Computed values

| crystal | symmetry | method | minimum optical phonon frequency ω_min at the Γ point (imaginary modes negative) [1/cm] |
|---|---|---|---|
| PdZn2 | No. 164 | r2SCAN meta-GGA | 93.82 |